DFT results

According to PET-OMAD-S (machine-learned potential), LiHfRhSi in F$\bar{4}$3m has a unit cell volume (16 atoms) of 228.1 Å³ and a volume per atom of 14.25 Å³.
At the HSE level, Sr$_2$LaAlO$_5$ in P2$_1$/c shows a volume of the unit cell (Z = 4) of 529.6 Å³.